Computed values

Formula & Space group & Theory & Result \\
\hline
Na₅GeP₃ & P2₁/c, monoclinic & DFT-r2SCAN & unit cell volume (36 atoms) 770.8 Å³; volume per atom 21.41 Å³ \\
CuInSb & P21/m & DFT-PBEsol & unit cell volume 128.6 Å³; number of atoms in the cell 6; volume per atom 21.43 Å³ \\
Cu-Sn compound Cu₂Sn & P4/nmm, tetragonal & vdW-DF3-opt2 & unit cell volume (Z = 2) 95.70 Å³ \\
Remeika phase Sn₁₃Ir₄Sm₃ & - & DFT-r2SCAN & unit cell volume 920.4 Å³; number of atoms in the cell 40; volume per atom 23.01 Å³ \\
chromium titanium niobium oxide CrTiNbO₆ & P4₂nm, tetragonal & r²SCAN+U & unit cell volume 193.1 Å³; number of formula units Z 2 \\
manganese copper arsenide Mn₄Cu₃As₄ & P4̄2m, tetragonal & DFT-r2SCAN & unit cell volume (11 atoms) 173.6 Å³; volume per atom 15.78 Å³ \\
YMn2Ga2C & P4/mmm & DFT-HSE06 & unit cell volume 92.40 Å³; number of atoms in the cell 6 \\
titanium gallium nitride TiGaN₂ & P4/mmm, tetragonal & PET-OMAD-S (machine-learned potential) & unit cell volume 37.84 Å³; number of formula units Z 1 \\
SrGe2 & P-3m1 & PET-OMAD-S (machine-learned potential) & unit cell volume (Z = 1) 74.00 Å³; volume per atom 24.67 Å³ \\
AmSe & Fm-3m & r²SCAN+rVV10 & unit cell volume (8 atoms) 215.8 Å³ \\
D022 titanium trialuminide & - & PBEsol+SOC & unit cell volume (Z = 2) 124.6 Å³ \\
rubidium silver zinc chloride RbAgZnCl₄ & P2₁/m, monoclinic & r²SCAN+rVV10 & unit cell volume 361.8 Å³; number of atoms in the cell 14 \\